First-principles data

SrEuAu2P2 (space group P-3m1) by r2SCAN => magnetization M 1.17 μ_B/atom
CeCo4B4 (space group P42/nmc) by r2SCAN => magnetization M 0.00 μ_B/atom
Na3Mg2UTe6 (space group C2/m) by r2SCAN+rVV10 => magnetization M 0.00 μ_B/atom
BaPtIn2 (space group Cmcm) by r2SCAN => magnetization M 0.00 μ_B/atom
AgAsSe (space group Pna21) by r2SCAN => magnetization M 0.00 μ_B/atom
FeTaSe3 (space group Cmc2_1) by r2SCAN+rVV10 => magnetization M 0.00 μ_B/atom
magnetoplumbite (PbFe12O19) by r2SCAN+D4 => magnetization M 0.62 μ_B/atom [lab value: saturation moment per atom = 0.581 μB (M-type hexagonal ferrite (magnetoplumbite), 0 K)]
MgZn2Te3 (space group Cc) by r2SCAN => magnetization M 0.00 μ_B/atom